MgTiIrAl (F-43m, No. 216), at T = 600 K; DFT (r2SCAN); wavenumber below which vibrational modes carry 50% of the heat current: 74 cm-1; wavenumber below which vibrational modes carry 90% of the heat current: 228 cm-1
PrCoAl₄ (Pmma, No. 51), mobile holes (h⁺); r2SCAN + spin-orbit coupling (remark: The undoped crystal's own electrons and holes change the coefficient by 10 μV/K or more up to 10²¹ per cm³ at 300 K, up to 10²¹ at 600 K and up to 10²¹ at 900 K, and the second set's often at heavier doping and lower temperature too. Those values, of which some even have their sign reversed, hang on the overlap, and on giving electrons and holes the same relaxation time. In the DFT code and without spin-orbit coupling, HSE06 gives these bands no gap); Seebeck coefficient S at T = 900 K and doping concentration 1e+18 cm⁻³: -6 μV K⁻¹; Seebeck coefficient S at T = 900 K and doping concentration 1e+19 cm⁻³: -6 μV K⁻¹; Seebeck coefficient S at T = 900 K and doping concentration 1e+20 cm⁻³: -4 μV K⁻¹; Seebeck coefficient S at T = 900 K and doping concentration 1e+21 cm⁻³: 17 μV K⁻¹
Ti₂CN (Pmma, No. 51); DFT (LDA); D(E) averaged from about 0.2 eV below to about 0.2 eV above E_F: 0.435 states/eV per atom
Sr₃Pt₄Sb₄ (Immm, No. 71); r2SCAN+rVV10; real part of the dielectric constant at a wavelength of 633 nm: -4.4; imaginary relative permittivity (2nk) at 633 nm: 13